Task: estimate the DFT (LDA) result for TiMnS4 (space group P21/c) (remark: doubtful).
Answer: unit cell volume (Z = 2) 181.7 Å³

Task: estimate the r²SCAN+rVV10 result for C₁₂H₁₆Cs₂N₁₂O₁₆Zn (space group C2/m, #12).
Answer: volume of the conventional unit cell (Z = 2) 1227 Å³